Within r2SCAN, the dilute limit of Cr doping in hexagonal UAu2 (space group P6/mmm) (remark: it replaces Au) is found to have a magnetic moment of the solute atom of 3.7 Bohr magnetons.